According to r²SCAN, a (171)-oriented orthorhombic La4Ni3O10 surface (Cmce, no. 64) has a workfunction of 4.98 eV.